DFT results

Calculations on IrPt$_4$Pd$_3$ (space group I4/mmm) with PET-OMat-S (machine-learned potential) yield a unit cell volume (16 atoms) of 244.7 Å³. With PET-MAD-S 1.6 (machine-learned potential), we obtain for InGaAlN3 (space group Cm) a conventional cell volume (Z = 2) of 147.3 Å³. With GGA-PBEsol, we obtain for Y4PbGe7 (space group Cm) a unit cell volume (24 atoms) of 516.4 Å³ and a volume per atom of 21.52 Å³. With r²SCAN+U+rVV10, we obtain for Pb2Mn3O8 (space group C2/m) a volume of the unit cell of 337.7 Å³, a number of atoms in the cell of 26 and a volume per atom of 12.99 Å³. With r²SCAN+D4, we obtain for Ge$_{29}$Se$_{27}$ (space group Cm) a volume of the unit cell (112 atoms) of 3146 Å³. Calculations on Lu$_2$Cu$_3$GaO$_6$ (space group P6$_3$/mcm) with r²SCAN+U yield a unit cell volume of 319.0 Å³ and a number of atoms in the cell of 24. With GGA-PBE, we obtain for Sn$_4$GeCSi$_{10}$ (space group Pm) a volume of the unit cell (Z = 1) of 362.3 Å³ and a volume per atom of 22.64 Å³. With GGA-PBEsol, we obtain for MnPd$_4$Al$_5$ (space group P4/mmm) a unit cell volume of 136.7 Å³, a number of atoms in the cell of 10 and a volume per atom of 13.67 Å³. With GGA-PBEsol, we obtain for CsRbAgSb (space group P2$_1$/m) a cell volume V (Z = 2) of 306.8 Å³. Calculations on CaCd$_2$ZnO$_4$ (space group R$\bar{3}$m) with r²SCAN yield a conventional cell volume (hexagonal axes) of 295.4 Å³ and a number of atoms in the cell of 24. Calculations on Nb2TaMo4 (space group R3m) with r²SCAN yield a cell volume V (hexagonal axes, Z = 3) of 346.9 Å³. Calculations on ThCr2Ge2 (space group I4/mmm) with GGA-PBEsol yield a unit-cell volume (Z = 2) of 177.7 Å³. Calculations on Mg$_3$Pd$_4$Au (space group Pmmm) with r²SCAN yield a unit cell volume (8 atoms) of 126.2 Å³. Calculations on Sr$_2$PtSe (space group R$\bar{3}$m) with vdW-DF-cx yield a volume of the unit cell (hexagonal axes, Z = 3) of 351.0 Å³ and a volume per atom of 29.25 Å³. With r²SCAN+rVV10, we obtain for AgCd$_2$AlS$_4$ (space group I$\bar{4}$2m) a volume of the unit cell of 367.2 Å³, a number of formula units Z of 2 and a volume per atom of 22.95 Å³. Calculations on Nb$_2$AsP (space group P1) with r²SCAN yield a cell volume of 267.8 Å³ and a number of formula units Z of 4. Calculations on Ti$_2$HfCN$_2$ (space group I4/mmm) with r²SCAN yield a cell volume (Z = 2) of 126.7 Å³. With GGA-PBEsol, we obtain for YAgSe$_2$ (space group P$\bar{3}$m1) a cell volume V (4 atoms) of 91.65 Å³. Calculations on B5PAs3Sb (space group R3m) with PET-OMat-S+D3(BJ) (machine-learned potential) yield a cell volume (hexagonal axes) of 419.7 Å³, a number of atoms in the cell of 30 and a volume per atom of 13.99 Å³. Calculations on CaAgAsO$_4$ (space group Cmcm) with r²SCAN yield a volume of the conventional unit cell of 388.1 Å³ and a number of formula units Z of 4. Calculations on Hf$_2$Au$_3$Li (space group P4mm) with r²SCAN yield a unit-cell volume of 107.7 Å³, a number of formula units Z of 1 and a volume per atom of 17.95 Å³. Calculations on PtMoO4 (space group P2/c) with r²SCAN yield a cell volume (Z = 2) of 134.5 Å³. With r²SCAN, we obtain for rocksalt ThGe a volume of the conventional unit cell of 226.2 Å³ and a number of atoms in the cell of 8. With GGA-PBE, we obtain for Y$_3$Cu$_3$Sb$_4$ (space group I$\bar{4}$3d) a volume of the conventional unit cell of 885.6 Å³, a number of formula units Z of 4 and a volume per atom of 22.14 Å³. With vdW-DF-cx, we obtain for Fe$_6$PtNi (space group P4/mmm) a cell volume of 96.28 Å³ and a number of formula units Z of 1. Calculations on V$_5$CrC$_4$ (space group Cm) with r²SCAN yield a unit-cell volume of 191.9 Å³, a number of formula units Z of 2 and a volume per atom of 9.596 Å³. Calculations on Ca$_3$La$_2$Ge$_3$ (space group P6$_3$/mcm) with GGA-PBE yield a conventional cell volume (16 atoms) of 481.6 Å³. Calculations on Rb$_2$PdSe$_2$ (space group Immm) with HSEsol yield a unit cell volume of 285.1 Å³ and a number of formula units Z of 2. With r²SCAN+rVV10, we obtain for AcCl (space group P63/mmc) a cell volume V of 116.6 Å³ and a number of atoms in the cell of 4. Calculations on La$_2$C (space group R$\bar{3}$m) with GGA-PBEsol yield a conventional cell volume (hexagonal axes) of 239.0 Å³ and a number of atoms in the cell of 9. Calculations on MoSSe (space group P3m1) with PET-OMAD-S+D3(BJ) (machine-learned potential) yield a volume of the unit cell (Z = 4) of 209.2 Å³ and a volume per atom of 17.44 Å³. With r²SCAN, we obtain for Sr2Au4Zn2Ga (space group I4/mmm) a cell volume V (18 atoms) of 397.3 Å³.